[r²SCAN+rVV10] ThSiTe (space group I4/mmm): crystal density = 8.08 g/cc, energy relative to competing phases = 30 meV per atom, cohesive energy E_c = 5.58 eV atom⁻¹, DOS at E_F = 0.20 per eV per atom; vs measured: ThSiTe (tetragonal, P4/nmm): density 7.97 g/cm³ (powder, directly measured)
[DFT-r2SCAN] BaSO4 (space group F-43m): crystal density = 4.00 g/cc, energy relative to competing phases = 150 meV per atom, cohesive energy E_c = 5.00 eV atom⁻¹; vs measured: BaSO4 (Pnma): cohesive energy 2929 kJ/mol (298 K, enthalpy of atomisation at 298.15 K); BaSO4 (barite, Pnma): density 4.5 g/cm³ (pure)